CuAlGeS4 (I-4) by r²SCAN+rVV10 -> enthalpy of formation -0.73 eV atom⁻¹
Al3 Y4 Zn1 (P4/mmm) by DFT-PBEsol -> enthalpy of formation -0.43 eV atom⁻¹
Nb1 O6 Sr1 V1 (P212121) by r²SCAN+rVV10 -> enthalpy of formation -3.00 eV atom⁻¹
Ag3VTe4 (P-43m) by LAK -> enthalpy of formation -0.21 eV atom⁻¹
TiRhCu (Pnma) by DFT-r2SCAN -> enthalpy of formation -0.51 eV atom⁻¹
ZrPd4Sn (Cmmm) by DFT-r2SCAN -> enthalpy of formation -0.67 eV atom⁻¹
Pa1 Pu2 Zn6 (R-3m) by DFT-r2SCAN -> enthalpy of formation -0.29 eV atom⁻¹
NaSr2AsO4 (Pmn21) by DFT-r2SCAN -> enthalpy of formation -2.39 eV atom⁻¹
Al2 Cu1 S1 Se3 (P1) by DFT-r2SCAN -> enthalpy of formation -0.78 eV atom⁻¹
Be1 Cd3 Te4 (P-43m) by r²SCAN+rVV10 -> enthalpy of formation -0.47 eV atom⁻¹
As4 Ga3 In3 Sb2 (P3m1) by DFT-r2SCAN -> enthalpy of formation -0.31 eV atom⁻¹
O3 Se1 Zn1 (Pbca) by RPBE (remark: it relaxed far from the starting structure) -> enthalpy of formation -0.95 eV atom⁻¹ [experiment: O3 Se1 Zn1 (phase not stated): formation enthalpy -155.9 kcal/mol (298 K)]
Ce2 Cl1 H2 P1 (P-3m1) by DFT-r2SCAN -> enthalpy of formation -1.48 eV atom⁻¹
Au2 Sc3 Sn3 (P-62m) by DFT-r2SCAN -> enthalpy of formation -0.69 eV atom⁻¹
MgLaAgIn (F-43m) by DFT-r2SCAN -> enthalpy of formation -0.41 eV atom⁻¹
Mg2Sc2Au3Zn (P-4m2) by DFT-r2SCAN -> enthalpy of formation -0.68 eV atom⁻¹